DFT results

Compound; Space group; System; Theory; Remark; Result
Ta2W4PS9Se2; P1; far configuration; r2SCAN meta-GGA; doubtful: it includes the strain energy of another functional's geometry; pair interaction energy (negative = attractive) -0.017 eV
delafossite palladium cobaltate; -; -; PBE+D3; -; formation enthalpy -0.85 eV/atom
Sr2GeAsN; P21/m; -; r2SCAN meta-GGA; -; "Bader partial charge averaged over Sr sites 1.43 e; Bader partial charge averaged over Ge sites 0.25 e; Bader partial charge averaged over As sites -1.31 e; Bader partial charge averaged over N sites -1.80 e"
PdPtAgGa; I4/mmm; (001)-plane biaxial strain: +2%; r2SCAN meta-GGA; -; calculated bandgap 0.00 eV
NiTi2O5; C2/c; -; r²SCAN+U; -; "Ti–O nearest-neighbor distance 1.82 Å; Ni–O nearest-neighbor distance 2.06 Å"
FrAlH2; Cmcm; -; r2SCAN meta-GGA; -; "formation energy relative to the convex hull 9 meV/atom; density ρ 4.19 g/cc; heat of formation with spin-orbit effects included -0.227 eV/atom"
Na2Cd(PO4)F; Pnma; -; r2SCAN meta-GGA; -; "B/G 1.98; speed of sound (longitudinal) 5.64 km s⁻¹; shear-wave speed cs 3.10 km s⁻¹; Debye velocity 3.46 km s⁻¹; θD 443 K; κph,min 1.2 W/m-K"
MgO (magnesium oxide); Fm-3m; B_Mg-N_O; HSE06 hybrid DFT; -; "metastable transition level ε(+3/+2) measured from the VBM 1.84 eV; metastable transition level ε(+3/+2) measured down from the CBM 4.71 eV; metastable transition level ε(+2/+1) measured from the VBM 1.05 eV; metastable transition level ε(+2/+1) measured down from the CBM 5.49 eV; metastable transition level ε(+1/0) measured from the VBM 1.14 eV; metastable donor ionization energy (+1/0) 5.40 eV"
Fr2PtI6; Fm-3m; -; r²SCAN+rVV10; -; average volume per atom 41.5 Å³ per atom
Pnma LaAsTe(101) on I4/m Ba2CaWO6(110); -; -; r²SCAN+rVV10 with HSE06 band edges; -; "valence band offset of LaAsTe with respect to Ba2CaWO6 3.72 eV; conduction band offset of LaAsTe with respect to Ba2CaWO6 -0.0712 eV"
Sc6CoSb2(11-20); P-62m; NSP calculation; GGA-PBEsol; -; specific surface energy 1.17 J/m^2
Ca13Al14; C2/m; -; r2SCAN meta-GGA; -; "44 component of the elastic stiffness tensor in Voigt notation 35.7 GPa; 55 component of the elastic stiffness tensor in Voigt notation 30.0 GPa; 66 component of the elastic stiffness tensor in Voigt notation 30.4 GPa; 15 component of the elastic stiffness tensor in Voigt notation 3.3 GPa; 25 component of the elastic stiffness tensor in Voigt notation 3.6 GPa; 35 component of the elastic stiffness tensor in Voigt notation -1.6 GPa"
chalcopyrite lithium aluminum telluride; -; Ni_Li defect; r²SCAN+rVV10 with HSE06 band edges; further charges may be stable; "no. of unpaired e⁻ (charge +1) 2; no. of unpaired e⁻ (charge 0) 1; no. of unpaired e⁻ (charge -1) 0.00"
Y2Ag3; I4/mmm; -; HISS; -; calculated bandgap 0.00 eV
Bi4Po3S3; R3m; -; r²SCAN+rVV10; -; formation enthalpy -0.30 eV/atom
B6As5N; P31m; -; r2SCAN meta-GGA; -; formation enthalpy -0.08 eV/atom
ScAl2N3; Imm2; -; GGA-PBEsol; -; electron effective mass m* 0.49 mₑ
CaO2 (calcium peroxide); Immm; -; GLLB-SC; -; calculated bandgap 4.30 eV
BaSr2In2O6; I4/mmm; -; r2SCAN meta-GGA; -; "formation energy relative to the convex hull 86 meV/atom; energy of cohesion 4.89 eV/atom; density ρ 5.84 g/cc"
cubic barium disilicide; -; -; r2SCAN meta-GGA; -; energy separation ΔE to the next valence band 0.40 eV
ordered In0.6Ga0.4P0.4Sb0.6; C2; (010)-plane biaxial strain: +1.6%; HISS; -; calculated bandgap 1.17 eV
Li2(OH)I; Pnma; -; r2SCAN meta-GGA; -; "shear modulus μ 7.5 GPa; E 19.5 GPa; Poisson's ratio 0.31; density ρ 2.74 g/cc; hydrostatic bulk modulus 16.2 GPa; A^U 1.3"
ordered Zr0.5Ti1.5OS; P3m1; -; SevenNet-0 (machine-learned potential); doubtful: it relaxed to a cell whose proportions differ from the given one's by over 8%; lowest q = 0 optical phonon frequency ν_opt (minus sign if imaginary) 35.57 1/cm
V2Mo; I4/mmm; -; r2SCAN meta-GGA; -; formation enthalpy -0.09 eV/atom